Computed values

According to r2SCAN+rVV10, C<sub>7</sub>H<sub>12</sub>ClO<sub>6</sub>P [P-1, #2] has a hole mass 28° off [11−1] of 11 m0 and a hole mass 13° off [1−1−1] of 33 m0. According to r²SCAN, ScWB2 [P2/c] has a number of 3d electrons per scandium atom in filled states of 2.0, an occupied Sc 3d band center relative to the Fermi level of -2.53 eV, a number of 5d electrons per tungsten atom in filled states of 4.8, an occupied W 5d band center relative to the Fermi level of -2.88 eV, a number of 2p electrons per boron atom in filled states of 2.6 and an occupied B 2p band center relative to the Fermi level of -4.00 eV.